Mg4ZrPd5 (P4/mmm); r2SCAN; average Bader charge of Mg 1.58 e; average Bader charge of Zr 1.46 e; average Bader charge of Pd -1.56 e
YSc2SnN (P4/mmm); r2SCAN; average Bader charge of Y 1.52 e; average Bader charge of Sc 1.44 e; average Bader charge of Sn -2.31 e; average Bader charge of N -2.09 e
Y5PtGa2 (Pbam); r2SCAN; average Bader charge of Y 1.47 e; average Bader charge of Pt -2.90 e; average Bader charge of Ga -2.24 e
HfNbFeSi2 (C2/m); r2SCAN; average Bader charge of Hf 1.58 e; average Bader charge of Nb 0.93 e; average Bader charge of Fe -0.67 e; average Bader charge of Si -0.91 e
Fe2MnGa (I4/mmm); r2SCAN; average Bader charge of Fe 0.00 e; average Bader charge of Mn 0.30 e; average Bader charge of Ga -0.31 e
La2PdAg (P21/m); r2SCAN; average Bader charge of La 1.35 e; average Bader charge of Pd -1.51 e; average Bader charge of Ag -1.18 e
BaNd2In2O7 (P42/mnm); r2SCAN; average Bader charge of Ba 1.56 e; average Bader charge of Nd 2.18 e; average Bader charge of In 1.93 e; average Bader charge of O -1.40 e
K2AgCeBr6 (P21/c); r²SCAN+U; average Bader charge of K 0.86 e; average Bader charge of Ag 0.56 e; average Bader charge of Ce 1.97 e; average Bader charge of Br -0.71 e